First-principles data

Within r2SCAN, Sc10Ge3Sb3 (space group P-62m) is found to have a Sc 3d contribution to N(EF) in states per eV per Sc atom of 1.01, a Ge 4s contribution to N(EF) in states per eV per Ge atom of 0.004, a Ge 4p contribution to N(EF) in states per eV per Ge atom of 0.061, a Sb 5s contribution to N(EF) in states per eV per Sb atom of 0.005 and a Sb 5p contribution to N(EF) in states per eV per Sb atom of 0.051.

Within r2SCAN, MnPt5Zn6 (space group Cmmm) is found to have a Mn 3d contribution to N(EF) in states per eV per Mn atom of 0.40, a Pt 5d contribution to N(EF) in states per eV per Pt atom of 0.17 and a Zn 3d contribution to N(EF) in states per eV per Zn atom of 0.009.